Computed values

- Al$_3$CuIr$_4$ (space group Pmmm, no. 47): vdW-DF-cx DOS near E$_F$ (about ±0.2 eV) 0.385 states/eV per atom
- CaIn$_4$Ir (space group Pmma, no. 51), (001) surface plane, 14.9-Å-thick slab: HSE06 (remark: doubtful) DOS near E$_F$ (about ±0.2 eV) 0.444 states/eV per atom
- Co$_2$NiW, (100)-oriented slab, ~9 Å thick ({110} of the parent tetragonal lattice), outermost Co replaced by Pt: GAM DOS near E$_F$ (about ±0.2 eV) 1.156 states/eV per atom
- BiK$_2$O$_6$Ru (space group Fm$\bar{3}$m, no. 225): SCAN (remark: doubtful: the run may have ended in a false, metastable or unconverged electronic or spin state) DOS near E$_F$ (about ±0.2 eV) 0.777 states/eV per atom, largest local spin magnetic moment μ$_{spin}$ 0.001 Bohr magnetons
- YLa2Ga3 (space group P4/mmm): HSE06 DOS near E$_F$ (about ±0.2 eV) 0.351 states/eV per atom, G$_H$ 36.19 GPa, polycrystalline Young's modulus (Hill) 90.34 GPa, C$_{11}$ 87.11 GPa, C$_{12}$ 46.51 GPa, C$_{13}$ 44.72 GPa
- CoNiPt (space group Imm2, no. 44): LDA DOS near E$_F$ (about ±0.2 eV) 0.980 states/eV per atom, average Fermi velocity 3.177 10⁵ m/s, spin polarization P close to the Fermi level -57.15 %, largest local spin magnetic moment μ$_{spin}$ 1.773 Bohr magnetons
- A7 phosphorus (space group R$\bar{3}$m, no. 166), (0001) biaxial strain, ε = -3%: HSE06+D3(BJ) DOS near E$_F$ (about ±0.2 eV) 0.145 states/eV per atom
- Zn3N2 (space group Fmmm), -1.2% uniaxial strain along [001]: PBEsol (remark: doubtful: it relaxed to a cell whose proportions differ from the given one's by over 8%) DOS near E$_F$ (about ±0.2 eV) 0.086 states/eV per atom, strain-induced change in total energy 1.424 meV atom⁻¹, uniaxial normal stress (compression negative) -3.385 GPa
- Au$_2$NiZn (space group P4mm, no. 99): HSE06 DOS near E$_F$ (about ±0.2 eV) 0.305 states/eV per atom, average Fermi velocity 9.083 10⁵ m/s
- Ga$_2$Ni$_8$Sb (space group C2/m, no. 12), (001) surface plane, 16.4-Å-thick slab: PBEsol DOS near E$_F$ (about ±0.2 eV) 0.892 states/eV per atom
- NbSn$_2$TaY$_2$ (space group P$\bar{4}$m2, no. 115): HSE06 DOS near E$_F$ (about ±0.2 eV) 0.792 states/eV per atom
- NV$_6$ (space group P$\bar{3}$1m, no. 162): r2SCAN-L DOS near E$_F$ (about ±0.2 eV) 1.377 states/eV per atom